DFT results

Within PBEsol, harmonic, LuLiO$_2$ in #62 (element: Lu) is found to have an edge ratio ν$_{high}$/ν$_{low}$ of the lowest-frequency vibrational band gap calculated with PBEsol (1 if no gap opens) of 1, a harmonic ZPVE at the GGA-PBEsol level of 62.6 meV atom⁻¹, a S$_{vib}$ (298 K, PBEsol) of 79.6 J/(mol K), a harmonic C$_v$(298 K) from PBEsol of 78.4 J/(mol K), a phonon band centre of the Lu sublattice (DFT-PBEsol) of 136 1/cm and a one-dimensional root mean square displacement of lutetium atoms at 298 K (PBEsol) of 0.065 angstrom.

Within PBEsol, harmonic, CuPN$_2$ in #122 is found to have an edge ratio ν$_{high}$/ν$_{low}$ of the lowest-frequency vibrational band gap calculated with PBEsol (1 if no gap opens) of 1.05, a harmonic ZPVE at the GGA-PBEsol level of 90.1 meV atom⁻¹ and a S$_{vib}$ (298 K, PBEsol) of 64.0 J/(mol K).

Within PBEsol, harmonic, tantalum monohydride (TaH) in #119 is found to have an edge ratio ν$_{high}$/ν$_{low}$ of the lowest-frequency vibrational band gap calculated with PBEsol (1 if no gap opens) of 5.3, a harmonic ZPVE at the GGA-PBEsol level of 134.5 meV atom⁻¹, a S$_{vib}$ (298 K, PBEsol) of 38.0 J/(mol K) and a harmonic C$_v$(298 K) from PBEsol of 26.0 J/(mol K).

LiCaAuSn in F-43m was studied in PBEsol, harmonic, where its edge ratio ν$_{high}$/ν$_{low}$ of the lowest-frequency vibrational band gap calculated with PBEsol (1 if no gap opens) equals 1.27, its harmonic ZPVE at the GGA-PBEsol level equals 29.3 meV atom⁻¹, its S$_{vib}$ (298 K, PBEsol) equals 151.6 J/(mol K) and its harmonic C$_v$(298 K) from PBEsol equals 93.6 J/(mol K).

Within PBEsol, harmonic, CuYSi in #109 is found to have an edge ratio ν$_{high}$/ν$_{low}$ of the lowest-frequency vibrational band gap calculated with PBEsol (1 if no gap opens) of 1.54, a harmonic ZPVE at the GGA-PBEsol level of 35.3 meV atom⁻¹, a S$_{vib}$ (298 K, PBEsol) of 93.3 J/(mol K) and a harmonic C$_v$(298 K) from PBEsol of 69.0 J/(mol K).

Within PBEsol, harmonic, InPd$_5$P in #123 is found to have an edge ratio ν$_{high}$/ν$_{low}$ of the lowest-frequency vibrational band gap calculated with PBEsol (1 if no gap opens) of 1.27, a harmonic ZPVE at the GGA-PBEsol level of 30.6 meV atom⁻¹, a S$_{vib}$ (298 K, PBEsol) of 238.0 J/(mol K) and a harmonic C$_v$(298 K) from PBEsol of 164.5 J/(mol K).

GaAuTi in #216 (element: Au) was studied in PBEsol, harmonic, where its edge ratio ν$_{high}$/ν$_{low}$ of the lowest-frequency vibrational band gap calculated with PBEsol (1 if no gap opens) equals 1.1, its harmonic ZPVE at the GGA-PBEsol level equals 32.0 meV atom⁻¹, its S$_{vib}$ (298 K, PBEsol) equals 99.0 J/(mol K), its phonon band centre of the Au sublattice (DFT-PBEsol) equals 116 1/cm, its average force constant of the Au atoms from DFT-PBEsol equals 193 N/m and its one-dimensional root mean square displacement of gold atoms at 0 K (PBEsol) equals 0.0301 angstrom.

Within PBEsol, harmonic, BaSmNi2O5 in P4/mmm, tetragonal is found to have an edge ratio ν$_{high}$/ν$_{low}$ of the lowest-frequency vibrational band gap calculated with PBEsol (1 if no gap opens) of 1, a harmonic ZPVE at the GGA-PBEsol level of 53.0 meV atom⁻¹ and a S$_{vib}$ (298 K, PBEsol) of 204.3 J/(mol K).

Within PBEsol, harmonic, InSb$_2$Te in #166 is found to have an edge ratio ν$_{high}$/ν$_{low}$ of the lowest-frequency vibrational band gap calculated with PBEsol (1 if no gap opens) of 1, a harmonic ZPVE at the GGA-PBEsol level of 15.4 meV atom⁻¹, a S$_{vib}$ (298 K, PBEsol) of 198.0 J/(mol K) and a harmonic C$_v$(298 K) from PBEsol of 98.4 J/(mol K).

Within PBEsol, harmonic, filled skutterudite Os$_4$BaSb$_{12}$ (element: Ba) is found to have an edge ratio ν$_{high}$/ν$_{low}$ of the lowest-frequency vibrational band gap calculated with PBEsol (1 if no gap opens) of 1, a harmonic ZPVE at the GGA-PBEsol level of 24.4 meV atom⁻¹, a S$_{vib}$ (298 K, PBEsol) of 656 J/(mol K), a harmonic C$_v$(298 K) from PBEsol of 408 J/(mol K), a phonon band centre of the Ba sublattice (DFT-PBEsol) of 81 1/cm and a one-dimensional root mean square displacement of barium atoms at 298 K (PBEsol) of 0.103 angstrom.

Re$_3$KO$_2$N$_4$ in #38 (element: K) was studied in PBEsol, harmonic, where its edge ratio ν$_{high}$/ν$_{low}$ of the lowest-frequency vibrational band gap calculated with PBEsol (1 if no gap opens) equals 1.58, its harmonic ZPVE at the GGA-PBEsol level equals 78.2 meV atom⁻¹, its S$_{vib}$ (298 K, PBEsol) equals 173 J/(mol K), its phonon band centre of the K sublattice (DFT-PBEsol) equals 110 1/cm and its average force constant of the K atoms from DFT-PBEsol equals 32 N/m.

germanium triphosphide (GeP3) in #166 was studied in PBEsol, harmonic, where its edge ratio ν$_{high}$/ν$_{low}$ of the lowest-frequency vibrational band gap calculated with PBEsol (1 if no gap opens) equals 1.31, its harmonic ZPVE at the GGA-PBEsol level equals 44.6 meV atom⁻¹ and its S$_{vib}$ (298 K, PBEsol) equals 103.6 J/(mol K).